Calculations on Rh₂TaZn [I4/mmm, #139] with DFT-r2SCAN yield a stiffness coefficient c11 of 309 GPa, a stiffness coefficient c12 of 188 GPa, a stiffness coefficient c13 of 206 GPa, a stiffness coefficient c33 of 329 GPa, a stiffness coefficient c44 of 122 GPa and a stiffness coefficient c66 of 150 GPa.

Calculations on ScTe2 [C2/m] with r²SCAN+rVV10 yield a stiffness coefficient c11 of 141 GPa, a stiffness coefficient c12 of 37.3 GPa, a stiffness coefficient c13 of 28.7 GPa, a stiffness coefficient c22 of 93.2 GPa, a stiffness coefficient c23 of 40.8 GPa and a stiffness coefficient c33 of 114 GPa.

With r²SCAN+rVV10, we obtain for C₁₆H₃₀N₂O₄ [C2, #5] a stiffness coefficient c11 of 16.2 GPa, a stiffness coefficient c12 of 9.4 GPa, a stiffness coefficient c13 of 5.0 GPa, a stiffness coefficient c22 of 13.3 GPa, a stiffness coefficient c23 of 7.1 GPa and a stiffness coefficient c33 of 27.7 GPa.

With DFT-r2SCAN, we obtain for AuLaPdY [Amm2, #38] a stiffness coefficient c44 of 18.6 GPa, a stiffness coefficient c55 of 31.1 GPa and a stiffness coefficient c66 of 29.1 GPa.

Calculations on La₄O₇Rh [C2/m, #12] with DFT-r2SCAN yield a stiffness coefficient c46 of -20.8 GPa.

With r²SCAN+rVV10, we obtain for AgMnP2S6 [C2] (remark: elastically unstable) a stiffness coefficient c11 of 105 GPa, a stiffness coefficient c12 of 38.9 GPa, a stiffness coefficient c13 of 7.1 GPa, a stiffness coefficient c22 of 93.6 GPa, a stiffness coefficient c23 of 7.1 GPa and a stiffness coefficient c33 of 33.5 GPa.

Calculations on C₁₃H₈AgF₃N₄O₃S₂ [P1̄, #2] with r²SCAN+rVV10 yield a stiffness coefficient c45 of -9.6 GPa, a stiffness coefficient c46 of -4.1 GPa and a stiffness coefficient c56 of 14.3 GPa.

With DFT-r2SCAN, we obtain for CdLi₂Sn [F4̄3m, #216] a stiffness coefficient c11 of 57.6 GPa, a stiffness coefficient c12 of 35.4 GPa and a stiffness coefficient c44 of 49.6 GPa.

With r²SCAN+rVV10 and r²SCAN, we obtain for ordered InAs₀.₇₅P₀.₂₅ [P4̄3m, #215] a stiffness coefficient c11 of 88.4 GPa, a stiffness coefficient c12 of 50.1 GPa and a stiffness coefficient c44 of 40.1 GPa.

With r²SCAN+rVV10, we obtain for ordered TiTe₀.₅Se₁.₅ [C2/m, #12] a stiffness coefficient c11 of 39.8 GPa, a stiffness coefficient c12 of 11.8 GPa, a stiffness coefficient c13 of 23.1 GPa, a stiffness coefficient c22 of 101 GPa, a stiffness coefficient c23 of 26.3 GPa and a stiffness coefficient c33 of 74.3 GPa.

With DFT-r2SCAN, we obtain for Ga₃Ir₂RhTi₃ [P6̄2m, #189] a stiffness coefficient c11 of 335 GPa, a stiffness coefficient c12 of 183 GPa, a stiffness coefficient c13 of 107 GPa, a stiffness coefficient c33 of 296 GPa and a stiffness coefficient c44 of 88.2 GPa.

Calculations on Ba₂O₂RuSe₂ [C2/m, #12] with DFT-r2SCAN yield a stiffness coefficient c11 of 124 GPa, a stiffness coefficient c12 of 36.3 GPa, a stiffness coefficient c13 of 31.8 GPa, a stiffness coefficient c22 of 110 GPa, a stiffness coefficient c23 of 40.3 GPa and a stiffness coefficient c33 of 66.2 GPa.